Calculated properties

| crystal | symmetry | system | functional | remark | result |
|---|---|---|---|---|---|
| BaPtSi3 | I4mm | (110) surface | DFT-PBE | - | WF 3.51 eV |
| L12 Ni3Ge | Pm-3m | ε_[111] = +2.4%, uniaxial | DFT-r2SCAN | doubtful | room-temperature resistivity 40.5 μΩ·cm |
| tetragonal CsCuCl2 | I4/mcm | - | r²SCAN+rVV10 | - | ρ_calc 3.53 g/cm³; ΔE vs. competing phases 40 meV per atom; crystal binding energy relative to isolated atoms 3.36 eV/atom |
| cubic ordered PbSe0.25S0.75 | Pm-3m | - | DFT (LDA) | - | G_VRH 33.66 GPa; polycrystalline Young's modulus (Hill) 85.89 GPa; highest Gamma-point phonon wavenumber of the calculated cell 120.4 cm-1; PbSe–PbS mixing energy (Fm-3m endmembers as reference) 10.12 meV per atom; isotropic Poisson ratio (VRH) 0.276; polycrystalline longitudinal sound velocity 3.652 km/s |